r²SCAN+rVV10 run on CuLa3GeSe7 [No. 173] finished: hole mass (in the ab plane) = 1.1 m_e, hole mass (along c) = 4.4 m_e
DFT-r2SCAN run on Ag3TaS4 [Pmn21] finished: hole mass (along b) = 0.76 m_e, hole mass (along a) = 0.98 m_e, hole mass (along c) = 1.3 m_e